{"compound": "L21 Fe2MnSi", "method": "DFT-r2SCAN", "lowest optical phonon at the zone centre (negative if imaginary) [cm⁻¹]": 236.9}
{"compound": "GaInAsP", "space_group": "P-4m2, no. 115", "system": "+0.75% strain applied along the [001] axis", "method": "DFT-HSE06", "lowest optical phonon at the zone centre (negative if imaginary) [cm⁻¹]": 54.38}
{"compound": "GaIn3P2Sb2", "space_group": "C2, no. 5", "method": "MACE-MPA-0 (machine-learned potential)", "lowest optical phonon at the zone centre (negative if imaginary) [cm⁻¹]": 52.96}
{"compound": "tetragonal BaPbO3", "space_group": "I4/mcm", "system": "-1% biaxial strain in the (100) plane", "method": "MACE-MPA-0 (machine-learned potential)", "lowest optical phonon at the zone centre (negative if imaginary) [cm⁻¹]": -69.60}
{"compound": "TiMgO3", "space_group": "Pnma, no. 62", "system": "fixed MgSiO3 cell", "method": "DFT-r2SCAN", "lowest optical phonon at the zone centre (negative if imaginary) [cm⁻¹]": -113.5}
{"compound": "La2Zn2AsSbO2", "space_group": "P4mm", "system": "+2.4% biaxial strain in the (001) plane, other dimensions held", "method": "DFT-PBEsol", "lowest optical phonon at the zone centre (negative if imaginary) [cm⁻¹]": 46.23}
{"compound": "GaRhRuTa", "space_group": "F-43m, no. 216", "method": "DFT (LDA)", "lowest optical phonon at the zone centre (negative if imaginary) [cm⁻¹]": 155.0}
{"compound": "BiRb2CsF6", "space_group": "R3, no. 146", "method": "DFT-r2SCAN", "lowest optical phonon at the zone centre (negative if imaginary) [cm⁻¹]": 62.26}
{"compound": "Ti2HfC2", "space_group": "P3m1, no. 156", "method": "PET-OMat-S (machine-learned potential)", "lowest optical phonon at the zone centre (negative if imaginary) [cm⁻¹]": -37.22}
{"compound": "Zr2CoSi2", "space_group": "Immm", "method": "DFT-HSE06", "lowest optical phonon at the zone centre (negative if imaginary) [cm⁻¹]": 162.0}
{"compound": "L12 Ni3Mn", "space_group": "Pm-3m, no. 221", "system": "(001) biaxial strain, ε∥ = +1.6%, ε⊥ = 0", "method": "MEAM (force field)", "lowest optical phonon at the zone centre (negative if imaginary) [cm⁻¹]": 197.2}
{"compound": "ordered PbSe0.25Te0.75", "space_group": "P4/mmm, no. 123", "method": "DFT-PBEsol", "lowest optical phonon at the zone centre (negative if imaginary) [cm⁻¹]": -33.93}